chalcopyrite-type ZnGeP₂ by r2SCAN -> share of the positive part of the expansion at 300 K that modes with a negative Grüneisen parameter cancel, by r2SCAN 1 %, mean linear thermal expansion at 300 K in the full quasi-harmonic approximation by r2SCAN 6.5 10⁻⁶/K, highest thermal expansion in any direction at 300 K by r2SCAN 7.1 10⁻⁶/K, lowest thermal expansion in any direction at 300 K by r2SCAN 4.9 10⁻⁶/K, thermal expansion along the least expanding axis at 300 K by r2SCAN 4.9 10⁻⁶/K; vs lab value: linear thermal expansion coefficient 7.8 10⁻⁶/K (tetragonal, single crystal, along a)
Co (space group Fm-3m) by r2SCAN -> share of the positive part of the expansion at 300 K that modes with a negative Grüneisen parameter cancel, by r2SCAN 0.00 %, mean linear thermal expansion at 300 K in the full quasi-harmonic approximation by r2SCAN 8.9 10⁻⁶/K; vs lab value: linear thermal expansion coefficient 12.3 10⁻⁶/K (cubic, 298 K)